Formula & Symmetry & Method & Superconducting gap parameter Δ [meV] & London penetration length [nm] & Coherence length [nm] & Renormalized Sommerfeld coefficient γ$_{0}$(1 + λ$_{ep}$) [mJ/(K² mol of formula units)] & Spin-summed Fermi-level DOS [per eV per atom] & Plasma frequency [eV] \\
\hline
Au$_{2}$InGa$_{2}$ & P6$_{3}$/mmc, No. 194 & r²SCAN & 0.061 & 36 & 2400 & 5.5 & 0.32 & 6.6 \\
Pd$_{7}$Se$_{4}$ & P2$_{1}$2$_{1}$2, No. 18 & r²SCAN & 0.030 & 100 & 1400 & 16 & 0.44 & 2.3 \\